Simulation summary

When Ca4RhAg3 (R-3m) is calculated with HSE (remark: doubtful: it includes the strain energy of another functional's geometry), the formation energy is -0.29 eV/atom.

When Sn on Bi's site in KBiS2 (R-3m) (in the growth that favours it most) is calculated with r2SCAN+rVV10 with HSE06 band edges, the energy of formation for net charge +1 with the electron chemical potential at the VBM is -1.21 eV and the energy of formation for net charge -1 with the electron chemical potential at the VBM is 1.98 eV.